Simulation summary

LiMgPdSn-type CrFeCoGa / r2SCAN / PDOS(EF) of chromium 3d orbitals per eV per atom of Cr 0.62 / PDOS(EF) of iron 3d orbitals per eV per atom of Fe 0.44 / PDOS(EF) of cobalt 3d orbitals per eV per atom of Co 0.088 / PDOS(EF) of gallium 4s orbitals per eV per atom of Ga 0.047 / PDOS(EF) of gallium 4p orbitals per eV per atom of Ga 0.073
trigonal Ba2CaSrTaNbO9 (space group P3m1, trigonal) / N12 / mean high-frequency relative permittivity 4.264 / n_avg (long-wavelength limit, mean over directions) 2.065 / double refraction (ne − no) -0.084